Simulation summary

- orthorhombic ScGaAlN3 (space group Imm2): PBEsol lattice parameter along the a axis 2.999 Å, b lattice parameter 4.336 Å, unit cell dimension c 8.945 Å, crystal density 5.244 g/cm³, average nearest-neighbor distance ⟨dNN⟩ 2.068 Å, minimum first-shell distance around N 2.033 Å